First-principles data

At the the study of a defect (r2SCAN, along one configuration coordinate) level, sulfur-site phosphorus in monoclinic Al2Zn2LiAsS4 (C2) shows a room-temperature width of the acceptor's emission band of 0.40 eV and a defect's Huang-Rhys factor of 13.1.